We ran GGA-PBEsol on cubic CaCu4Sb12 (Im-3, cubic) (remark: without LO-TO splitting) and found that its highest zone-center phonon is 182 cm⁻¹.